First-principles data

| crystal | symmetry | system | method | reciprocal of the direction-averaged inverse hole effective mass [mₑ] | strain energy per atom [meV/atom] | mean in-plane stress σ<sub>∥</sub> (positive = tensile) [GPa] |
|---|---|---|---|---|---|---|
| magnesite (MgCO3) | R-3c | -0.5% biaxial strain in the (0001) plane | PBEsol | 3.056 | 0.526 | -1.449 |